DFT results

| compound | symmetry | case | method | result |
|---|---|---|---|---|
| Sr2YNbO6 | P21/c | at T = 300 K | r2SCAN | 50% thermal conductivity accumulation frequency at 100 nm grain size 75 cm⁻¹; 90% thermal conductivity accumulation frequency at 100 nm grain size 230 cm⁻¹ |
| Lu(OH)2Cl | Pnma | at T = 300 K | r2SCAN+rVV10 | 50% thermal conductivity accumulation frequency at 100 nm grain size 77 cm⁻¹ |
| r-BN | R3m | at 600 K | r2SCAN+rVV10 | 50% thermal conductivity accumulation frequency at 100 nm grain size 611 cm⁻¹; 90% thermal conductivity accumulation frequency at 100 nm grain size 899 cm⁻¹ |
| BaCrSn2F8 | P-1 | at T = 300 K | r2SCAN+U+rVV10 | 50% thermal conductivity accumulation frequency at 100 nm grain size 45 cm⁻¹; 90% thermal conductivity accumulation frequency at 100 nm grain size 232 cm⁻¹ |
| NASICON-type CsZr2(PO4)3 | - | at T = 300 K | r2SCAN | 50% thermal conductivity accumulation frequency at 100 nm grain size 96 cm⁻¹; 90% thermal conductivity accumulation frequency at 100 nm grain size 250 cm⁻¹ |
| Ca2FeGaO5 | Pnma | at 300 K | r2SCAN+U | 50% thermal conductivity accumulation frequency at 100 nm grain size 79 cm⁻¹; 90% thermal conductivity accumulation frequency at 100 nm grain size 319 cm⁻¹ |
| Mn2Pt2O7 | Fd-3m | at T = 300 K | r2SCAN+U | 50% thermal conductivity accumulation frequency at 100 nm grain size 93 cm⁻¹; 90% thermal conductivity accumulation frequency at 100 nm grain size 269 cm⁻¹ |
| Sr2CaAl2P4 | C2/m | at T = 600 K | r2SCAN | 50% thermal conductivity accumulation frequency at 100 nm grain size 77 cm⁻¹; 90% thermal conductivity accumulation frequency at 100 nm grain size 228 cm⁻¹ |
| ThB4O8 | C2/c | at T = 600 K | r2SCAN | 50% thermal conductivity accumulation frequency at 100 nm grain size 184 cm⁻¹; 90% thermal conductivity accumulation frequency at 100 nm grain size 666 cm⁻¹ |
| CaSO4 | P6222 | at 600 K | r2SCAN | 50% thermal conductivity accumulation frequency at 100 nm grain size 63 cm⁻¹; 90% thermal conductivity accumulation frequency at 100 nm grain size 210 cm⁻¹ |
| Cu4TiTe4 | I-42m | at 600 K | r2SCAN | 50% thermal conductivity accumulation frequency at 100 nm grain size 36 cm⁻¹; 90% thermal conductivity accumulation frequency at 100 nm grain size 69 cm⁻¹ |
| AgCd2GaS4 | I-42m | at 300 K | r2SCAN | 50% thermal conductivity accumulation frequency at 100 nm grain size 35 cm⁻¹; 90% thermal conductivity accumulation frequency at 100 nm grain size 98 cm⁻¹ |
| LaUO2Cl2 | P4mm | at T = 600 K | r2SCAN+U | 50% thermal conductivity accumulation frequency at 100 nm grain size 74 cm⁻¹; 90% thermal conductivity accumulation frequency at 100 nm grain size 368 cm⁻¹ |
| InS | R-3m | at 300 K | r2SCAN+rVV10 | 50% thermal conductivity accumulation frequency at 100 nm grain size 63 cm⁻¹; 90% thermal conductivity accumulation frequency at 100 nm grain size 104 cm⁻¹ |
| ErBi2O4I | P4/mmm | at T = 300 K | r2SCAN | 50% thermal conductivity accumulation frequency at 100 nm grain size 74 cm⁻¹; 90% thermal conductivity accumulation frequency at 100 nm grain size 314 cm⁻¹ |
| Ca6N2Te3 | R-3c | at T = 300 K | r2SCAN+rVV10 | 50% thermal conductivity accumulation frequency at 100 nm grain size 57 cm⁻¹; 90% thermal conductivity accumulation frequency at 100 nm grain size 192 cm⁻¹ |